First-principles data

DFT-PBE gives EuNi4B4 in P42/n a site magnetic moment (max.) of 6.50 μB, a magnetization of 0.00 T, an abs(P(EF)) of 0.0 % and a min(E_non-FM) − EFM of -2 meV per magnetic atom.

r2SCAN+rVV10 predicts that a Pb-on-Bi substitution (Pb_Bi) (site 2 of 2) in a sheet of Bi2InSbS2Te4 (1 out of 4) (remark: doubtful: the moment doesn't fit the electron count, so bands are partly filled on this k-mesh) has a M_tot per cell of 0.892 μB and a highest spin moment of any atom of 0.067 μB.

DFT-r2SCAN predicts that CsNaSiO3 in Fmmm has a net spin moment of 0.0 Bohr magnetons per atom.

PBE with harmonic transition-state theory and trapping gives hydrogen in palladium with a vacancy concentration of 8 ppm at 125 °C a base-10 logarithm of the permeability coefficient in mol/(m s Pa^½) of -7.894.

DFT-r2SCAN gives RhAuZn2 in P4/mmm a cell volume per atom of 14 A^3/atom.

DFT-r2SCAN predicts that Ag2SnAs2O6 in P-3m1 has a density ρ of 6.30 g/cm³ and a crystal binding energy relative to isolated atoms of 3.99 eV per atom.

DFT-PBE predicts that the (11-20) surface of CoNi2Si6 in P-3m1 (7.6 Å film) has a work function of 4.9 eV.

r2SCAN+rVV10 predicts that YInF6 in P-6 has a density ρ of 5.32 g/cm³ and a crystal binding energy relative to isolated atoms of 5.19 eV per atom.

r2SCAN+U predicts that Mn2SnO6 in P42/mnm has a spin polarisation of the current along its most favourable direction of 0.0 %, a max. AM spin splitting of 0.00 eV, an average altermagnetic (AM) splitting of opposite-spin bands of 0.000 eV and an energy gain of the most stable altermagnetic configuration over the lowest non-altermagnetic one of -8.3 meV per magnetic atom.

DFT-r2SCAN predicts that ScBeSiP in P4/nmm has a density ρ of 3.21 g/cm³, an E_hull (compound itself excluded from the hull) of 166 meV atom⁻¹, a crystal binding energy relative to isolated atoms of 4.65 eV per atom and an electronic density of states at the Fermi level N(EF) of 0.14 per eV per atom.

DFT-PBE predicts that LuHBr in R-3m has a net spin moment of 0.0 Bohr magnetons per atom.

DFT-PBEsol gives CaSi2 in Fm-3m an electronic DOS in a window of about ±0.2 eV centered on the Fermi energy of 0.425 states/eV per atom, a ⟨vF⟩ of 6.140 10⁵ m/s, a polarization-averaged intraband plasma energy of 6.053 eV, a direction-averaged ρλ of 12.86 10⁻¹⁶ Ω m² and a total-energy difference E − E_R-3m of 858.1 meV atom⁻¹.

DFT-r2SCAN predicts that AuO in C2/m has a formation enthalpy of -0.1 eV per atom.

DFT-PBEsol gives LiScS2 in P-6m2 a cell volume per atom of 20 A^3/atom.

r2SCAN+rVV10 gives KNaBiAs in P21/c a density ρ of 4.55 g/cm³, an E_hull (compound itself excluded from the hull) of 41 meV atom⁻¹ and a crystal binding energy relative to isolated atoms of 2.37 eV per atom.

r2SCAN-D4 predicts that Zn-MOF-74 with Zn at 3 of the six metal sites and N on the linker rings has a PH3 binding strength of 65.4 kJ mol⁻¹, a density ρ of 1.32 g/cm³, a LCD of 11.2 Å and a maximum free sphere diameter Df of 11 Å.

DFT-PBEsol gives RhTe in P63/mmc an electronic DOS in a window of about ±0.2 eV centered on the Fermi energy of 0.612 states/eV per atom, a ⟨vF⟩ of 5.149 10⁵ m/s, an arithmetic mean of the Voigt and Reuss shear moduli of 40.53 GPa, an E_VRH of 111.3 GPa, a C11 of 197.3 GPa and a C12 of 127.1 GPa.

DFT-r2SCAN gives Li2SrGeO4 in I-42m (remark: without LO-TO splitting) a highest-frequency Γ mode without LO–TO splitting of 727 cm^-1.

PBEsol+DMFT at 600 K with a fixed double counting gives KFeP in P4/nmm (double counting: fixed, kelvin: 600) a magnetic-ion contribution to the states at the poorer edge of the DMFT gap (0 if there is no gap or a wide band sets it) of 0.0 %.

HSE (33% exact exchange) defect and phase energies in mass action gives 800 °C-grown ZnSe + 33% ZnTe alloy (anion share 0.5, As dopant at 10^17 atoms/cm³) a solid solubility as log10(atoms/cm³) of 17.27 and a dopant chemical potential relative to saturation of -0.0974 eV.

r2SCAN+rVV10 predicts that Tl2Mg2Te3 in P-3m1 has a cell volume per atom of 33 A^3/atom.

r2SCAN+rVV10 predicts that Rb2NaCuCl6 in Fm-3m has a formation enthalpy of -1.6 eV per atom.

DFT-r2SCAN predicts that Zr2Al in P-62m has a net spin moment of 0.0 Bohr magnetons per atom.

DFT-HSE06 predicts that KSn2Br5 in I4/mcm has a calculated energy gap of 3.0 eV.